DFT results

| Formula | Space group | Theory | Remark | Result |
|---|---|---|---|---|
| Ni–Nb–Si glass (52 at.% Ni, 19 at.% Nb and 29 at.% Si) | - | DFT (r2SCAN) | a learned potential made the glass | dens. 7.544 g/cm^3; average coordination number 11.923; mean bond length 2.586 Å; energy of formation from the elements -0.412 eV atom⁻¹ |
| ThCr2Si2-type PrNi2As2 | I4/mmm | DFT (r2SCAN) | - | ωp 4.46 eV; rms Fermi velocity ⟨v_F²⟩^(1/2) 5.76 ×10⁵ m/s; ρ·λ 14.8 ×10⁻¹⁶ Ω m²; lowest free-carrier plasma energy 4.17 eV; ωp,max 4.99 eV; resistivity × MFP along the best axis 12.1 ×10⁻¹⁶ Ω m² |
| CuMnSbO4F2 | Pna21 | r²SCAN+U | - | magnetic moment per atom 0.00 μB per atom |
| MnGaSe3 | Pnma | DFT (r2SCAN) | - | first-neighbor distance r(Ga–Se) 2.41 Å; first-neighbor distance r(Mn–Se) 2.57 Å |